DFT (r2SCAN) predicts that Ru2TaIn in Fm-3m has a ΔE_hull of 0.0 meV atom⁻¹, a cohesion energy of 6.17 eV atom⁻¹, a DOS at the Fermi level of 0.04 per eV per atom, a bare electronic specific heat coefficient γ of 0.40 mJ/(mol K²), a density of 13.04 g/cm3 and an E_form (SOC) of -0.436 eV atom⁻¹.
DFT (r2SCAN) predicts that tetragonal AlFe₅Mn₂B₂ in P4/mbm has a ΔE_hull of 152 meV atom⁻¹, a cohesion energy of 4.69 eV atom⁻¹, a DOS at the Fermi level of 0.18 per eV per atom, a bare electronic specific heat coefficient γ of 4.2 mJ/(mol K²) and a density of 6.98 g/cm3.
r2SCAN+rVV10 predicts that monoclinic RhBa₂As in P2₁/m has a ΔE_hull of 67 meV atom⁻¹, a cohesion energy of 4.18 eV atom⁻¹, a DOS at the Fermi level of 0.07 per eV per atom, a bare electronic specific heat coefficient γ of 0.64 mJ/(mol K²) and a density of 6.35 g/cm3.
DFT (r2SCAN) predicts that trigonal UCe₂Li₆N₆ in P-31m has a ΔE_hull of 0.0 meV atom⁻¹, a cohesion energy of 4.60 eV atom⁻¹, a DOS at the Fermi level of 0.48 per eV per atom, a bare electronic specific heat coefficient γ of 17.1 mJ/(mol K²), a density of 5.92 g/cm3 and an E_form (SOC) of -1.174 eV atom⁻¹.
DFT (r2SCAN) predicts that orthorhombic MnCuBaS₃ in Cmcm has a ΔE_hull of 48 meV atom⁻¹, a cohesion energy of 4.26 eV atom⁻¹, a DOS at the Fermi level of 0.46 per eV per atom, a bare electronic specific heat coefficient γ of 6.48 mJ/(mol K²) and a density of 4.73 g/cm3.
DFT (r2SCAN) predicts that monoclinic Ga₄Ir₂Sr₃ in C2/m has a ΔE_hull of 55 meV atom⁻¹, a cohesion energy of 3.99 eV atom⁻¹, a DOS at the Fermi level of 0.54 per eV per atom, a bare electronic specific heat coefficient γ of 11.52 mJ/(mol K²), a density of 7.21 g/cm3 and an E_form (SOC) of -0.541 eV atom⁻¹.
DFT (r2SCAN) predicts that orthorhombic CrVNb in Imma has a ΔE_hull of 23 meV atom⁻¹, a cohesion energy of 4.87 eV atom⁻¹, a DOS at the Fermi level of 0.45 per eV per atom, a bare electronic specific heat coefficient γ of 3.15 mJ/(mol K²) and a density of 7.51 g/cm3.
DFT (r2SCAN) gives orthorhombic AlZnCa₃ in Cmcm a ΔE_hull of 41 meV atom⁻¹, a cohesion energy of 2.46 eV atom⁻¹, a DOS at the Fermi level of 0.58 per eV per atom, a bare electronic specific heat coefficient γ of 6.85 mJ/(mol K²) and a density of 2.46 g/cm3.
DFT (r2SCAN) predicts that cubic CoMn₃Si in P2₁3 has a ΔE_hull of 42 meV atom⁻¹, a cohesion energy of 4.10 eV atom⁻¹, a DOS at the Fermi level of 0.50 per eV per atom, a bare electronic specific heat coefficient γ of 5.90 mJ/(mol K²) and a density of 6.76 g/cm3.
DFT (r2SCAN) predicts that rhombohedral Ga₃Ni₈Mn₄Ge in R-3m has a ΔE_hull of 13 meV atom⁻¹, a cohesion energy of 4.27 eV atom⁻¹, a DOS at the Fermi level of 0.64 per eV per atom, a bare electronic specific heat coefficient γ of 24.2 mJ/(mol K²) and a density of 8.39 g/cm3.
DFT (r2SCAN) predicts that orthorhombic Al₂ZnTi₃ in Cmmm has a ΔE_hull of 0.0 meV atom⁻¹, a cohesion energy of 4.17 eV atom⁻¹, a DOS at the Fermi level of 0.32 per eV per atom, a bare electronic specific heat coefficient γ of 4.56 mJ/(mol K²) and a density of 4.55 g/cm3.
DFT (r2SCAN) predicts that Er2Zn17 in R-3m has a ΔE_hull of 0.0 meV atom⁻¹, a DOS at the Fermi level of 0.21 per eV per atom, a bare electronic specific heat coefficient γ of 9.3 mJ/(mol K²) and a density of 8.27 g/cm3.
DFT (r2SCAN) gives rhombohedral Rh₄Mg₃Th in R-3m a ΔE_hull of 0.0 meV atom⁻¹, a cohesion energy of 4.78 eV atom⁻¹, a DOS at the Fermi level of 0.30 per eV per atom, a bare electronic specific heat coefficient γ of 5.68 mJ/(mol K²), a density of 8.87 g/cm3 and an E_form (SOC) of -0.680 eV atom⁻¹.
r2SCAN+rVV10 gives hexagonal TiBaTe₃ in P6₃/mmc a ΔE_hull of 66 meV atom⁻¹, a cohesion energy of 4.21 eV atom⁻¹, a DOS at the Fermi level of 0.40 per eV per atom, a bare electronic specific heat coefficient γ of 4.75 mJ/(mol K²), a density of 5.93 g/cm3 and an E_form (SOC) of -1.278 eV atom⁻¹.
DFT (r2SCAN) gives tetragonal RhV in P4/mmm a ΔE_hull of 43 meV atom⁻¹, a cohesion energy of 5.46 eV atom⁻¹, a DOS at the Fermi level of 1.04 per eV per atom, a bare electronic specific heat coefficient γ of 4.90 mJ/(mol K²) and a density of 9.53 g/cm3.
r2SCAN+U+rVV10 gives orthorhombic CrCs₂BrCl₅ in Fmm2 a ΔE_hull of 100 meV atom⁻¹, a DOS at the Fermi level of 0.28 per eV per atom, a bare electronic specific heat coefficient γ of 5.94 mJ/(mol K²) and a density of 3.65 g/cm3.
DFT (r2SCAN) gives orthorhombic Cu₂Pd₃B in Cmmm a ΔE_hull of 100 meV atom⁻¹, a cohesion energy of 4.49 eV atom⁻¹, a DOS at the Fermi level of 0.32 per eV per atom, a bare electronic specific heat coefficient γ of 4.62 mJ/(mol K²) and a density of 9.94 g/cm3.
DFT (r2SCAN) gives tetragonal GaSr₅ in P4/mmm a ΔE_hull of 23 meV atom⁻¹, a cohesion energy of 2.12 eV atom⁻¹, a DOS at the Fermi level of 0.33 per eV per atom, a bare electronic specific heat coefficient γ of 4.62 mJ/(mol K²) and a density of 3.04 g/cm3.
DFT (r2SCAN) predicts that orthorhombic BiAu₁₀La in Pmmm has a ΔE_hull of 51 meV atom⁻¹, a cohesion energy of 3.60 eV atom⁻¹, a DOS at the Fermi level of 0.36 per eV per atom, a bare electronic specific heat coefficient γ of 10.2 mJ/(mol K²), a density of 15.31 g/cm3 and an E_form (SOC) of -0.242 eV atom⁻¹.
DFT (r2SCAN) predicts that monoclinic Cu₃S₂F₂ in P2₁/c has a ΔE_hull of 119 meV atom⁻¹, a cohesion energy of 3.60 eV atom⁻¹, a DOS at the Fermi level of 0.17 per eV per atom, a bare electronic specific heat coefficient γ of 2.80 mJ/(mol K²) and a density of 4.48 g/cm3.
DFT (r2SCAN) gives tetragonal Ag₂Fr₃F₆ in I4/mmm a ΔE_hull of 23 meV atom⁻¹, a DOS at the Fermi level of 0.12 per eV per atom, a bare electronic specific heat coefficient γ of 3.1 mJ/(mol K²), a density of 6.85 g/cm3 and an E_form (SOC) of -2.153 eV atom⁻¹.
DFT (r2SCAN) predicts that Sr4Cu2Zn3 in C2/m has a ΔE_hull of 61 meV atom⁻¹, a cohesion energy of 2.26 eV atom⁻¹, a DOS at the Fermi level of 0.55 per eV per atom, a bare electronic specific heat coefficient γ of 11.70 mJ/(mol K²) and a density of 4.56 g/cm3.
DFT (r2SCAN) predicts that Ni3Rh7 in P-1 has a ΔE_hull of 37 meV atom⁻¹, a cohesion energy of 5.17 eV atom⁻¹, a DOS at the Fermi level of 1.24 per eV per atom, a bare electronic specific heat coefficient γ of 29.2 mJ/(mol K²) and a density of 11.49 g/cm3.
DFT (r2SCAN) predicts that orthorhombic RuCo₅Hf₆ in Immm has a ΔE_hull of 15 meV atom⁻¹, a cohesion energy of 6.15 eV atom⁻¹, a DOS at the Fermi level of 0.43 per eV per atom, a bare electronic specific heat coefficient γ of 12.0 mJ/(mol K²), a density of 12.59 g/cm3 and an E_form (SOC) of -0.482 eV atom⁻¹.